First-principles data

Calculations on tetragonal Zr2TcTl (No. 123) with DFT-r2SCAN yield an absorption cross section per unit volume of a small sphere in water from 400 to 700 nm of 9.2 μm²/μm³ and an absorption cross section per unit volume of a small sphere in water from 700 to 1350 nm of 3.1 μm²/μm³.
Calculations on Pd6In5Sn (Cmmm) with DFT-r2SCAN yield an absorption cross section per unit volume of a small sphere in water from 400 to 700 nm of 26 μm²/μm³ and an absorption cross section per unit volume of a small sphere in water from 700 to 1350 nm of 4.9 μm²/μm³.